{"compound": "WF₃", "space_group": "C2/m, no. 12", "system": "+2.4% equibiaxial strain in (001)", "method": "r2SCAN+rVV10", "lowest ω_opt(Γ) (< 0 if imaginary) [cm⁻¹]": 180.3}
{"compound": "full-Heusler TiCo₂Si", "method": "PBEsol", "lowest ω_opt(Γ) (< 0 if imaginary) [cm⁻¹]": 225.2}
{"compound": "LaRhGe", "space_group": "I41md", "method": "PET-OMAD-S (machine-learned potential)", "remark": "doubtful: it relaxed to a cell whose proportions differ from the given one's by over 8%", "lowest ω_opt(Γ) (< 0 if imaginary) [cm⁻¹]": 41.17}
{"compound": "IrRh₂In₃", "space_group": "Cmmm, no. 65", "method": "PET-OMat-S (machine-learned potential)", "lowest ω_opt(Γ) (< 0 if imaginary) [cm⁻¹]": 77.67}
{"compound": "Ge2CN4", "space_group": "Aea2", "method": "PBEsol", "lowest ω_opt(Γ) (< 0 if imaginary) [cm⁻¹]": 62.34, "one-third of the trace of the high-frequency dielectric tensor": 3.931, "directionally averaged long-wavelength refractive index": 1.983}
{"compound": "Ni₅SiAs", "space_group": "P4/mmm, no. 123", "system": "-1% [001] uniaxial strain", "method": "PBEsol", "lowest ω_opt(Γ) (< 0 if imaginary) [cm⁻¹]": 149.5}
{"compound": "Hf₃Nb₅Ru₄", "space_group": "I4/mmm, no. 139", "method": "SevenNet-l3i5 (machine-learned potential)", "lowest ω_opt(Γ) (< 0 if imaginary) [cm⁻¹]": -34.86}
{"compound": "beta-ZnMoO₄", "system": "+1.5% [001] uniaxial strain", "method": "LC-ωPBE", "lowest ω_opt(Γ) (< 0 if imaginary) [cm⁻¹]": 83.46}
{"compound": "Rb₂SiP₂", "space_group": "Ibam, no. 72", "method": "MACE-MPA-0 (machine-learned potential)", "lowest ω_opt(Γ) (< 0 if imaginary) [cm⁻¹]": 62.54}
{"compound": "Rb₂AlF₆", "space_group": "P3̄m1, no. 164", "system": "using the K₂AlF₆ cell parameters", "method": "PBEsol", "lowest ω_opt(Γ) (< 0 if imaginary) [cm⁻¹]": 53.83}
{"compound": "ordered KLiSe₀.₅Te₀.₅", "space_group": "P4mm, no. 99", "system": "+1.2% [110] uniaxial strain", "method": "PBEsol", "lowest ω_opt(Γ) (< 0 if imaginary) [cm⁻¹]": 79.05, "one-third of the trace of the high-frequency dielectric tensor": 4.384, "directionally averaged long-wavelength refractive index": 2.094}
{"compound": "BaCrNiAs₂", "space_group": "I4̄m2, no. 119", "system": "4 GPa", "method": "r2SCAN", "remark": "doubtful", "lowest ω_opt(Γ) (< 0 if imaginary) [cm⁻¹]": 96.30}
{"compound": "Al2O3", "space_group": "P63/mmc", "system": "at 4 GPa", "method": "r2SCAN", "lowest ω_opt(Γ) (< 0 if imaginary) [cm⁻¹]": 153.4, "κl,avg (300 K) [W/(m K)]": 19.80, "phonon thermal conductivity κph in the plane normal to c at 300 K [W/(m K)]": 19.46, "c-axis component of the lattice thermal conductivity tensor at 300 K [W/(m K)]": 20.47, "mean phonon thermal conductivity κph at 300 K, excluding phonon-isotope scattering [W/(m K)]": 19.82, "experiment": "Al2O3 (corundum, R-3c) at ambient pressure: thermal conductivity = 0.3 W/(cm K) (in the basal plane, 298 K); Al2O3 (phase not stated) at ambient pressure: thermal conductivity = 0.29 W/(cm K) (ceramic, 99 wt% Al2O3); Al2O3 (sapphire, R-3c) at ambient pressure: thermal conductivity = 0.42 W/(cm K) (single crystal, along c)"}
{"compound": "TiV₂Sn", "space_group": "Ama2, no. 40", "method": "SevenNet-0 (machine-learned potential)", "lowest ω_opt(Γ) (< 0 if imaginary) [cm⁻¹]": 58.99}
{"compound": "NiAu2CuSn2", "space_group": "Immm", "system": "+2.25% uniaxial strain along [001]", "method": "HSE06", "lowest ω_opt(Γ) (< 0 if imaginary) [cm⁻¹]": 44.41}
{"compound": "ε-Co₃N", "system": "+0.75% [0001] uniaxial strain", "method": "r2SCAN", "remark": "doubtful: the result may have an error that comes from the set-up or the analysis", "lowest ω_opt(Γ) (< 0 if imaginary) [cm⁻¹]": -677.6}